compound & space group & theory & permittivity at 633 nm (ε1) & permittivity at 633 nm (ε2) \\
\hline
Ag8 Cr1 & I4/mmm & r²SCAN & -16 & 7.1 \\